DFT results

CaMnSnO4 (calcium manganese tin oxide) in Imma
functional: r2SCAN+U
Mn-site μ_spin magnitude (incl. SOC): 4.26 μB

intermetallic MnAu8In2 in Immm
functional: DFT (r2SCAN)
Mn-site μ_spin magnitude (incl. SOC): 4.32 μB
net spin moment μS from a spin-orbit calculation: 4.48 μB per formula unit

NpHO in R-3m
functional: DFT (r2SCAN)
Np-site μ_spin magnitude (incl. SOC): 3.07 μB

intermetallic LaFe4Sn6 in I-42m
functional: DFT (r2SCAN)
Fe-site μ_spin magnitude (incl. SOC): 2.62 μB
net spin moment μS from a spin-orbit calculation: 9.74 μB per formula unit

Mn2AuSe4 (manganese gold selenide) in Fd-3m
functional: DFT (r2SCAN)
Mn-site μ_spin magnitude (incl. SOC): 3.78 μB
Se-site μ_spin magnitude (incl. SOC): 0.16 μB
net spin moment μS from a spin-orbit calculation: 7.04 μB per formula unit

UHCl2 in P6_3/mmc
functional: r2SCAN+rVV10
U-site μ_spin magnitude (incl. SOC): 2.16 μB

Ba3CaU2O9 (barium calcium uranium oxide) in P-3m1
functional: r2SCAN+U
U-site μ_spin magnitude (incl. SOC): 0.82 μB

Pu2(CN2)3 in C2/m
functional: DFT (r2SCAN)
Pu-site μ_spin magnitude (incl. SOC): 4.29 μB

PaTi2O6 in P-31m
functional: DFT (r2SCAN)
Ti-site μ_spin magnitude (incl. SOC): 0.29 μB

RbMnPuBr6 (rubidium manganese plutonium bromide) in P-31c
functional: r2SCAN+U
Mn-site μ_spin magnitude (incl. SOC): 4.58 μB
Pu-site μ_spin magnitude (incl. SOC): 4.64 μB

intermetallic GdTl in P4/mmm
functional: DFT (r2SCAN)
Gd-site μ_spin magnitude (incl. SOC): 7.42 μB

intermetallic Ba2Sr6PtIn in Fm-3m
functional: DFT (r2SCAN)
In-site μ_spin magnitude (incl. SOC): 0.34 μB
net spin moment μS from a spin-orbit calculation: 0.59 μB per formula unit

CaCoIrGe2 (calcium cobalt iridium germanide) in I-4m2
functional: DFT (r2SCAN)
Co-site μ_spin magnitude (incl. SOC): 0.35 μB

TlSrPuCl6 in P-31c
functional: r2SCAN+rVV10
Pu-site μ_spin magnitude (incl. SOC): 4.55 μB
net spin moment μS from a spin-orbit calculation: 4.86 μB per formula unit

MnAu2Sn6 in Immm
functional: DFT (r2SCAN)
Mn-site μ_spin magnitude (incl. SOC): 3.78 μB
net spin moment μS from a spin-orbit calculation: 3.49 μB per formula unit

Tl3Y3PaS8 in R-3m
functional: r2SCAN+rVV10
Pa-site μ_spin magnitude (incl. SOC): 0.80 μB

Ni9IrGe2 (nickel iridium germanide) in P4/mmm
functional: DFT (r2SCAN)
Ir-site μ_spin magnitude (incl. SOC): 0.73 μB
net spin moment μS from a spin-orbit calculation: 4.14 μB per formula unit

CsCeTeCl2 in Cmcm
functional: r2SCAN+rVV10
Ce-site μ_spin magnitude (incl. SOC): 1.00 μB

CaCrNpO6 (calcium chromium neptunium oxide) in P-31c
functional: r2SCAN+U
Cr-site μ_spin magnitude (incl. SOC): 2.34 μB
Np-site μ_spin magnitude (incl. SOC): 0.19 μB
net spin moment μS from a spin-orbit calculation: 2.97 μB per formula unit

intermetallic NiPd12Au6 in R-3
functional: DFT (r2SCAN)
Ni-site μ_spin magnitude (incl. SOC): 1.34 μB
Pd-site μ_spin magnitude (incl. SOC): 0.17 μB
net spin moment μS from a spin-orbit calculation: 3.24 μB per formula unit

Rb2K2IrO4 in C2/m
functional: DFT (r2SCAN)
Ir-site μ_spin magnitude (incl. SOC): 1.12 μB
O-site μ_spin magnitude (incl. SOC): 0.27 μB

RbRhNpS3 (rubidium rhodium neptunium sulfide) in P2_1/m
functional: r2SCAN+rVV10
Rh-site μ_spin magnitude (incl. SOC): 0.24 μB
Np-site μ_spin magnitude (incl. SOC): 2.97 μB

intermetallic MoCrNiIr in Pmmm
functional: DFT (r2SCAN)
Mo-site μ_spin magnitude (incl. SOC): 0.62 μB
Cr-site μ_spin magnitude (incl. SOC): 1.92 μB
Ni-site μ_spin magnitude (incl. SOC): 0.24 μB
net spin moment μS from a spin-orbit calculation: 0.96 μB per formula unit

Ni5Pt6As in Immm
functional: DFT (r2SCAN)
Pt-site μ_spin magnitude (incl. SOC): 0.26 μB
net spin moment μS from a spin-orbit calculation: 5.73 μB per formula unit

NiTeI2 in P2_1/m
functional: r2SCAN+U+rVV10
Ni-site μ_spin magnitude (incl. SOC): 1.34 μB

Mn2TiTe6 (manganese titanium telluride) in C2/m
functional: r2SCAN+rVV10
Mn-site μ_spin magnitude (incl. SOC): 3.61 μB
Ti-site μ_spin magnitude (incl. SOC): 0.20 μB
net spin moment μS from a spin-orbit calculation: 6.48 μB per formula unit

Sr2ZnIrO6 (strontium zinc iridium oxide) in P-1
functional: DFT (r2SCAN)
Ir-site μ_spin magnitude (incl. SOC): 1.07 μB
O-site μ_spin magnitude (incl. SOC): 0.16 μB

Pd8Pt2Ag in C2/m
functional: DFT (r2SCAN)
Pd-site μ_spin magnitude (incl. SOC): 0.21 μB
Pt-site μ_spin magnitude (incl. SOC): 0.25 μB
net spin moment μS from a spin-orbit calculation: 2.10 μB per formula unit

Cs2KCmI6 in Fm-3m
functional: r2SCAN+rVV10
abs(ms) on Cm (SOC): 6.64 μB
net spin moment μS from a spin-orbit calculation: 6.84 μB per formula unit

intermetallic TaMn2Pt8 in C2/m
functional: DFT (r2SCAN)
Mn-site μ_spin magnitude (incl. SOC): 4.01 μB

intermetallic HfCoAl4 in Pmma
functional: DFT (r2SCAN)
Co-site μ_spin magnitude (incl. SOC): 0.27 μB
net spin moment μS from a spin-orbit calculation: 0.47 μB per formula unit

Li4PaSe4 (lithium protactinium selenide) in C2/m
functional: DFT (r2SCAN)
Pa-site μ_spin magnitude (incl. SOC): 0.89 μB